DFT results

[HSE06+SOC] ordered Ga₀.₂₅Al₀.₇₅As [No. 215], holes: highest power factor over relaxation time (300 K) = 9.0 ×10¹⁰ W/(m K² s), highest power factor over relaxation time (600 K) = 34 ×10¹⁰ W/(m K² s), highest power factor over relaxation time (900 K) = 69 ×10¹⁰ W/(m K² s)
[DFT-r2SCAN] InAu₄Mg₂La [No. 166]: mean Bader basin volume (La) = 22.4 Å³, mean Bader basin volume (Mg) = 6.5 Å³, mean Bader basin volume (Au) = 29.4 Å³, mean Bader basin volume (In) = 18.4 Å³
[DFT-r2SCAN] Au₄Ag₄Sb [No. 139]: nearest neighbours (Au–Au) = 2.87 Å, nearest neighbours (Ag–Au) = 2.88 Å, nearest neighbours (Au–Sb) = 2.93 Å
[DFT-r2SCAN] orthorhombic bismuth tantalate: bulk modulus = 105 GPa
[DFT-r2SCAN] Ga₂CuAgSe₂Te₂ [No. 5]: mean electron effective mass = 0.07 m_e
[DFT-r2SCAN] Ta₃C₂Si [No. 194]: formation energy = -0.61 eV/atom
[r2SCAN+rVV10] HfN(100) deposited on Sr₃Ti₂O₇(001): shortest distance across = 1.97 Å, interface dipole = 1.41 eV
[r2SCAN+SOC] ordered SnSe₁.₅S₀.₅ [No. 2], holes (remark: The undoped crystal's own electrons and holes change the coefficient by 10 μV/K or more up to 10¹⁸ per cm³ at 600 K and up to 10¹⁹ at 900 K, and the second set's often at heavier doping and lower temperature too. Those values, of which some even have their sign reversed, hang on the gap, and on giving electrons and holes the same relaxation time. r2SCAN usually makes a gap too narrow. HSE06 gives these bands a gap of 1.06 eV): Seebeck coefficient at 900 K (doping 1e+18 per cm³) = -253 μV/K, Seebeck coefficient at 900 K (doping 1e+19 per cm³) = 191 μV/K, Seebeck coefficient at 900 K (doping 1e+20 per cm³) = 396 μV/K, Seebeck coefficient at 900 K (doping 1e+21 per cm³) = 206 μV/K
[DFT-r2SCAN] β-iron tetraphosphide: gap slope with pressure = 2.4 meV/GPa, calculated gap slope with log volume = -0.36 eV, calculated least direct gap slope with log volume = -0.21 eV, hydrostatic bulk modulus = 146 GPa
[DFT-r2SCAN] BaPtGeO6 [P312], at 300 K: lattice thermal conductivity (a) = 5.6 W/(m K), lattice thermal conductivity (b) = 5.6 W/(m K), lattice thermal conductivity (c) = 2.9 W/(m K)
[r2SCAN+U] MnZn₄O₅ [No. 8]: distance to the next valence band of its spin = 0.02 eV
[DFT-HSE06] SnPbSSe [No. 11]: calculated band gap = 0.95 eV